DFT results

Crystal & Space group & Theory & Result \\
\hline
ScAu4As2 & P42/mnm & optPBE-vdW & unit cell volume 280.1 Å³; number of atoms in the cell 14; volume per atom 20.01 Å³ \\
NbMo3Se8 & P-6m2, No. 187 & rev-vdW-DF2 & unit-cell volume (Z = 1) 250.0 Å³ \\
RaAgAu & Pmmm, No. 47 & r²SCAN & cell volume (6 atoms) 184.1 Å³; volume per atom 30.68 Å³ \\
KTlBr2 & P-3m1 & PBEsol & unit cell volume 140.7 Å³; number of formula units Z 1 \\
Sr4CdInAg8Ga6 & I-42m & PBEsol & unit cell volume (Z = 2) 878.6 Å³; volume per atom 21.96 Å³ \\
KNaTaNbO6 & F-43m, No. 216 & MACE-MPA-0+D3(BJ) (machine-learned potential) & unit cell volume 511.4 Å³; number of formula units Z 4 \\
FeScGeSe5 & P21/m, No. 11 & r²SCAN+rVV10 & unit cell volume 405.9 Å³; number of formula units Z 2 \\
Nb2TiVS8 & Cmmm & PBEsol & volume of the unit cell 451.6 Å³; number of formula units Z 2 \\
La12SnSi5 & Immm & r²SCAN & cell volume 1104 Å³; number of atoms in the cell 36 \\
Mg2YSi2 & I4/mmm, No. 139 & PBEsol & unit cell volume 197.1 Å³; number of formula units Z 2 \\
Cu5V2O10 & P21/c & r²SCAN+U & unit cell volume 788.8 Å³; number of formula units Z 4; volume per atom 11.60 Å³ \\
Zr2Nb2Pd & I4/mmm, No. 139 & PBEsol & volume of the unit cell (Z = 2) 184.7 Å³ \\
TiRh3Au5 & Imm2, No. 44 & PBEsol & volume of the conventional unit cell (18 atoms) 279.2 Å³ \\
Fe4Ni8As5 & C2/m, No. 12 & PBE & unit cell volume (Z = 2) 423.3 Å³ \\
Ba3InB9O18 & P63/m, No. 176 & r²SCAN+rVV10 & unit cell volume (Z = 2) 718.0 Å³; volume per atom 11.58 Å³ \\
LuH2I & R-3m, No. 166 & MACE-MPA-0+D3(BJ) (machine-learned potential) & cell volume (hexagonal axes) 388.4 Å³; number of atoms in the cell 24 \\
Be3V2O8 & R3 & r²SCAN & conventional cell volume (hexagonal axes) 1251 Å³; number of formula units Z 9 \\
NiSeS & Pca21, No. 29 & r²SCAN+rVV10 & cell volume V 207.8 Å³; number of formula units Z 4 \\
In2GaAl2As5 & Imm2, No. 44 & PET-MAD-S 1.6+D3(BJ) (machine-learned potential) & unit cell volume 492.1 Å³; number of formula units Z 2 \\
V3HfCN3 & I4mm, No. 107 & HSE06 & unit cell volume 150.9 Å³; number of formula units Z 2 \\
NiTi2 & Fm-3m, No. 225 & PBEsol & unit-cell volume 192.0 Å³; number of formula units Z 4 \\
BaLaGaO4 & Cmc21, No. 36 & HSE06 & conventional cell volume (28 atoms) 405.2 Å³ \\
CsCo4As4 & Cmmm, No. 65 & r²SCAN & volume of the conventional unit cell (18 atoms) 430.7 Å³ \\
YAlCO & R-3m, No. 166 & r²SCAN+D3(BJ)-ATM & volume of the unit cell (hexagonal axes, Z = 6) 318.4 Å³ \\
Pt7In & Fm-3m, No. 225 & HSEsol+SOC & unit cell volume 487.3 Å³; number of atoms in the cell 32 \\
AgCuIn2S2Te2 & C2, No. 5 & optPBE-vdW & unit-cell volume 454.1 Å³; number of atoms in the cell 16 \\
LuIr3 & P63/mmc, No. 194 & PBE & unit cell volume 131.0 Å³; number of formula units Z 2 \\
YRe2SiC & Cmcm, No. 63 & PBE & unit cell volume (Z = 4) 315.3 Å³ \\
YNiSi & P-6m2, No. 187 & PBEsol & conventional cell volume 51.84 Å³; number of formula units Z 1 \\
MoSeS & P-3m1 & PET-MAD-S 1.6+D3(BJ) (machine-learned potential) & unit cell volume (Z = 2) 115.5 Å³; volume per atom 19.25 Å³ \\
BaMo2O4 & C2/m, No. 12 & r²SCAN+U & volume of the unit cell 436.0 Å³; number of atoms in the cell 28 \\
Ca2RuNi2 & Immm, No. 71 & AM05 & cell volume 181.4 Å³; number of formula units Z 2 \\